{"formula": "tetragonal Pd2CuGa", "sg": "P4/mmm, no. 123", "xc": "DFT (r2SCAN)", "average Bader charge of Pd [e]": -0.41, "average Bader charge of Cu [e]": 0.20, "average Bader charge of Ga [e]": 0.63}
{"formula": "triclinic Cu2FeTi3(PO4)6", "sg": "P1, no. 1", "xc": "r²SCAN+U", "average Bader charge of Cu [e]": 1.08, "average Bader charge of Fe [e]": 2.08, "average Bader charge of Ti [e]": 2.51, "average Bader charge of P [e]": 3.91, "average Bader charge of O [e]": -1.47}
{"formula": "Tl3RuBr2F6", "sg": "C2/m", "xc": "DFT (r2SCAN)", "average Bader charge of Tl [e]": 0.79, "average Bader charge of Ru [e]": 2.48, "average Bader charge of Br [e]": -0.62, "average Bader charge of F [e]": -0.60}
{"formula": "rhombohedral (CH6N3)(BF4)", "sg": "R3m, no. 160", "xc": "r²SCAN+rVV10", "average Bader charge of C [e]": 1.87, "average Bader charge of H [e]": 0.50, "average Bader charge of B [e]": 2.52, "average Bader charge of N [e]": -1.31, "average Bader charge of F [e]": -0.86}
{"formula": "monoclinic Ba2NiBr6", "sg": "P21/c, no. 14", "xc": "r²SCAN+U+rVV10", "average Bader charge of Ba [e]": 1.57, "average Bader charge of Ni [e]": 1.02, "average Bader charge of Br [e]": -0.69}
{"formula": "orthorhombic cadmium titanate", "sg": "Pmc21, no. 26", "xc": "DFT (r2SCAN)", "average Bader charge of Cd [e]": 1.36, "average Bader charge of Ti [e]": 2.35, "average Bader charge of O [e]": -1.24}
{"formula": "LaNiIn4", "sg": "Cmcm", "xc": "DFT (r2SCAN)", "average Bader charge of La [e]": 1.37, "average Bader charge of Ni [e]": -0.66, "average Bader charge of In [e]": -0.18}
{"formula": "fergusonite ytterbium niobate", "xc": "DFT (r2SCAN)", "average Bader charge of Yb [e]": 2.23, "average Bader charge of Nb [e]": 2.81, "average Bader charge of O [e]": -1.26}
{"formula": "tetragonal Ti3Mn2Ir", "sg": "P4/mmm, no. 123", "xc": "DFT (r2SCAN)", "average Bader charge of Ti [e]": 1.29, "average Bader charge of Mn [e]": -1.10, "average Bader charge of Ir [e]": -1.66}
{"formula": "monoclinic BaPtAuSb2", "sg": "P21/m, no. 11", "xc": "r²SCAN+rVV10", "average Bader charge of Ba [e]": 1.32, "average Bader charge of Pt [e]": -0.89, "average Bader charge of Au [e]": -0.82, "average Bader charge of Sb [e]": 0.19}
{"formula": "trigonal LiYBe2H8", "sg": "P-3m1, no. 164", "xc": "DFT (r2SCAN)", "average Bader charge of Li [e]": 0.89, "average Bader charge of Y [e]": 2.08, "average Bader charge of Be [e]": 1.63, "average Bader charge of H [e]": -0.78}
{"formula": "CuNi(CN)4", "sg": "Cmcm", "xc": "r²SCAN+rVV10", "average Bader charge of Cu [e]": 1.27, "average Bader charge of Ni [e]": 0.82, "average Bader charge of C [e]": 0.91, "average Bader charge of N [e]": -1.43}
{"formula": "orthorhombic SrLa3Al2", "sg": "Pmc21, no. 26", "xc": "DFT (r2SCAN)", "average Bader charge of Sr [e]": 1.10, "average Bader charge of La [e]": 0.86, "average Bader charge of Al [e]": -1.85}
{"formula": "Ca3Ti2O7", "sg": "Cmc21", "xc": "DFT (r2SCAN)", "average Bader charge of Ca [e]": 1.59, "average Bader charge of Ti [e]": 2.33, "average Bader charge of O [e]": -1.35}
{"formula": "monoclinic AgGa5Te8", "sg": "C2, no. 5", "xc": "r²SCAN+rVV10", "average Bader charge of Ag [e]": 0.09, "average Bader charge of Ga [e]": 0.68, "average Bader charge of Te [e]": -0.43}
{"formula": "tetragonal vanadium beryllide", "sg": "I4/mmm, no. 139", "xc": "DFT (r2SCAN)", "average Bader charge of V [e]": 0.84, "average Bader charge of Be [e]": 1.04}